Simulation summary

Crystal, Symmetry, Method, Remark, Result
YSiTe3, R-3, r²SCAN+D4, -, "unit-cell volume (hexagonal axes, 30 atoms) 1007 Å³"
Sn6SiC, P3m1, GGA-PBEsol, -, unit-cell volume 222.7 Å³; number of atoms in the cell 8
CsRbMg2Bi2, "P4mm, tetragonal", r²SCAN, -, unit-cell volume 225.4 Å³; number of formula units Z 1
SrAu, "Pm-3m, cubic", GGA-PBE, -, unit-cell volume (Z = 1) 56.78 Å³
ordered Sc0.5In0.5N, "Pmmn, orthorhombic", PET-OMat-S (machine-learned potential), -, unit-cell volume 98.22 Å³; number of atoms in the cell 8; volume per atom 12.28 Å³
Sb4Se4Br3Cl, "Cm, monoclinic", PET-MAD-S 1.6+D3(BJ) (machine-learned potential), -, unit-cell volume 698.6 Å³; number of atoms in the cell 24
Ga3AlSb4, Pmm2, PET-MAD-S 1.6 (machine-learned potential), -, unit-cell volume 232.6 Å³; number of formula units Z 1; volume per atom 29.07 Å³
LiCuC2, "P4/mmm, tetragonal", HSE, -, unit-cell volume (Z = 1) 56.46 Å³
CN, "Pnnm, orthorhombic", optB88-vdW, -, unit-cell volume (Z = 4) 51.17 Å³
WHfTaC3, "Imm2, orthorhombic", r²SCAN+SOC, -, unit-cell volume 134.3 Å³; number of formula units Z 2; volume per atom 11.20 Å³
double perovskite K2NaAlH6, -, r²SCAN, -, unit-cell volume (Z = 4) 520.4 Å³; volume per atom 13.01 Å³
Mg2Ga, "P4/nmm, tetragonal", MACE-MPA-0 (machine-learned potential), -, unit-cell volume 127.0 Å³; number of formula units Z 2
In4P3Sb, "I-42m, tetragonal", PET-OMat-S (machine-learned potential), -, unit-cell volume 459.6 Å³; number of formula units Z 2
Tl2MnSnCl6, R-3, SevenNet-0 (machine-learned potential), not the ground state, unit-cell volume (hexagonal axes) 880.1 Å³; number of atoms in the cell 30
C2Ge7Si3, P3m1, HSE, -, unit-cell volume 219.4 Å³; number of formula units Z 1
HoCoZn4, Pmma, GGA-PBE, -, unit-cell volume (Z = 2) 198.2 Å³